According to r2SCAN+U, double perovskite Ca2FeTaO6 (T = 600 K) has a lattice thermal conductivity along the a axis of 2.9 W/(m·K), a LTC along the b-axis of 2.7 W/(m·K) and a κph ∥ c of 2.9 W/(m·K). According to DFT-r2SCAN, hexagonal CrNi6Rh [P-6m2] has a bare conduction-electron plasma energy Ep of 3.67 eV, a minimum unscreened plasma energy over polarizations of 2.97 eV, a plasmonic quality factor −ε1/ε2 at 633 nm of 0.45, an αs (opaque sample) of 31 %, a visible transmittance T_vis at a film thickness of 10 nm of 19 % and a width of the energy range where the principal components of Re ε differ in sign of 0.00 eV. According to a hydrogen-like model (on r2SCAN+rVV10's band mass), Ca incorporated on the Sb sublattice (Ca_Sb) in rhombohedral Sb2Se2S [R-3m] (remark: a hydrogen-like estimate) has an energy of the defect's acceptor level (E_VBM = 0) of 0.00 eV and a deepest defect level measured from the nearest band edge of 0.00 eV. According to DFT-r2SCAN, monoclinic Ca2PdAs2 [C2/m] has a plasma energy of 1.73 eV, a √⟨v_F²⟩ of 3.38 ×10⁵ m/s, a ρ0λ product of 69.4 ×10⁻¹⁶ Ω m², a minimum plasma frequency of 1.43 eV, a maximum Drude plasma frequency of 1.94 eV and a product of bulk resistivity and mean free path (ρ0λ) along the optimal axis of 56.9 ×10⁻¹⁶ Ω m². At the r2SCAN+rVV10 with HSE06 band edges level, S incorporated on the Cl sublattice (S_Cl) in monoclinic C8H20Cl4N2Pb [P21/c] (4e site (0.04, 0.69, 0.22)) (remark: further charges may be stable; By its imaginary polar vibration the perfect crystal would distort at 0 K, and these numbers are for the undistorted form) shows an unpaired electron count at charge 0 of 1 and an unpaired electron count at charge -1 of 0.00. At the MS-B86bl level, Al4N3P [Cm] shows an atomic volume of 12.8 A^3/atom. At the DFT-r2SCAN level, 2H-silicon carbide (remark: signs depend on the cell's orientation) shows a piezoelectric matrix element d15 (strain-charge form) of -0.1 pC/N, a piezoelectric matrix element d31 (strain-charge form) of -0.2 pC/N and a piezoelectric matrix element d33 (strain-charge form) of 0.6 pC/N. At the DFT-PBEsol level, monoclinic Zn2SO [Pm] shows an atomic volume of 15.1 A^3/atom. At the r2SCAN+rVV10 level, In(101) on ZnO(10−10) (wurtzite structure) (remark: this method failed a lab check: a work of adhesion's change between two substrates) shows a separation work of 1.05 J m-2, a work of adhesion (lesser of the work of separation and twice the metal surface energy) of 1.03 J m-2 and a Young's contact angle of 0 deg. According to GFN1-xTB (tight binding), rhombohedral Ti2S3 (titanium(III) sulfide) [R-3] (uniaxial strain ∥ [11-20]: +3%, transverse dimensions constant) (remark: doubtful: it relaxed to a cell whose proportions differ from the given one's by over 8%) has a DOS within ~0.2 eV of EF of 4.091 states/eV per atom, an energy relative to the unstrained structure of 6.300 meV per atom and an applied uniaxial stress (σ > 0 for tension) of 3.271 GPa. At the PBEsol + spin-orbit coupling level, Zr5CuBi3 [P63/mcm] shows a λe-ph of 0.30, a percentage of the electron-phonon coupling constant λ from the three lowest branches of 14 %, a superconducting transition temperature of 0.00 K, an anisotropic superconducting transition temperature of 0.00 K, a Sommerfeld constant γ including the electron-phonon factor (1 + λ) of 14 mJ/(K² mol of formula units) and an electronic density of states N(EF) for both spin directions of 0.49 per eV per atom. According to DFT-r2SCAN, tetragonal LaRh2B2C [I4/mmm] has an atomic volume of 13.0 A^3/atom. According to vdW-DF-C09, cubic Sc3MgO [Pm-3m] has a DOS within ~0.2 eV of EF of 0.537 states/eV per atom. At the DFT-r2SCAN level, tetragonal Cu3Au5 [P4/mmm] shows an interband ε2 at 3 eV of 7.7 and an interband ε2 at 5 eV of 4.9. At the r2SCAN+rVV10 level, rhombohedral YCo [R-3m] shows a density of electronic states at εF of 0.58 per eV per atom. According to DFT-r2SCAN, rhombohedral RbTl(SO4)2 [R32] has a rubidium 4p occupation number per atom of 6.0, a rubidium 4p band centre (filled states only, valence band top at zero) of -7.85 eV, a thallium 6s occupation number per atom of 0.7, a thallium 6s band centre (filled states only, valence band top at zero) of -6.55 eV, a thallium 6p occupation number per atom of 0.7 and a thallium 6p band centre (filled states only, valence band top at zero) of -5.52 eV.